{"formula": "AgHg2InTe4", "sg": "I-42m", "case": "(001) surface", "xc": "the study of adsorption in HSE06 (starting from r2SCAN+rVV10's structures)", "Ead of O using HSE06 [eV]": 2.12, "Ead of S using HSE06 [eV]": 0.81, "oxygen adsorption energy minus sulfur adsorption energy with the HSE06 hybrid functional [eV]": 1.31}